formula; space group; case; method; volume calculated with the RPBE functional [A^3/atom]; ΔEf (RPBE) [eV atom⁻¹]
NiPt₅Sr₃; P3̄m1; compare: mixture; RPBE; 20.41; -0.716